Calculated properties

r²SCAN predicts that O8 Sc1 Se2 V1 [P21/c] (temperature: 900, carriers: electrons, doping: 19) has a longitudinal modulus M passed to AMSET of 79 GPa. strained cells' stresses (r2SCAN+rVV10) gives Zn2SnSb2I2 [P-4m2] (temperature: 600, bands: hse06, carriers: electrons, doping: 19) a longitudinal modulus M passed to AMSET of 43 GPa. strained cells' stresses (r2SCAN) predicts that BiRhSe [P213] has a longitudinal modulus M passed to AMSET of 195 GPa. strained cells' stresses (r2SCAN) gives As4 Be1 Cd1 Si2 [I-4] (temperature: 600, bands: hse06, carriers: holes, doping: 19) a longitudinal modulus M passed to AMSET of 136 GPa. strained cells' stresses (r2SCAN) gives Al1 As1 Se1 Zn1 [Pmn21] (temperature: 900, bands: hse06, carriers: holes, doping: 19) a longitudinal modulus M passed to AMSET of 118 GPa.